NaAlSnTe2Se2 (C2, #5); r2SCAN meta-GGA; ε∞ (isotropic average): 5.817; zero-frequency electronic refractive index (directional average): 2.412
Ba2HfZrSi2O10 (P-1, #2); r2SCAN meta-GGA; ε∞ (isotropic average): 3.614; zero-frequency electronic refractive index (directional average): 1.901
AlGaSiO5 (Cmc2_1, #36); DFT (PBEsol); ε∞ (isotropic average): 3.448; zero-frequency electronic refractive index (directional average): 1.857
Be2Al2Si2P3N3 (P1, #1); r²SCAN+D3(BJ) (remark: doubtful: differences from other cells or methods may come from unequal k-meshes, smearings or other settings); ε∞ (isotropic average): 7.602